Computed values

OFR2 predicts that calcium magnesium silicide in Pnma, #62 has a unit-cell volume of 268.3 Å³, a number of formula units Z of 4 and a volume per atom of 22.36 Å³.
PBE gives Cd2SSe in R3m a unit-cell volume (hexagonal axes) of 669.9 Å³, a number of atoms in the cell of 24 and a volume per atom of 27.91 Å³.
PET-MAD-S 1.6+D3(BJ) (machine-learned potential) predicts that Ba2Zr2N3F3 in P-4m2, #115 has a unit-cell volume (10 atoms) of 156.8 Å³ and a volume per atom of 15.68 Å³.
r2SCAN gives beta-Mg3As2 in P-3m1 a unit-cell volume of 105.5 Å³, a number of atoms in the cell of 5 and a volume per atom of 21.10 Å³.